| Compound | Symmetry | Theory | Unit cell volume (Z = 2) [Å³] | Volume per atom [Å³] |
|---|---|---|---|---|
| hexagonal CsScS₂ | P6₃/mmc, No. 194 | LDA | 191.5 | 23.93 |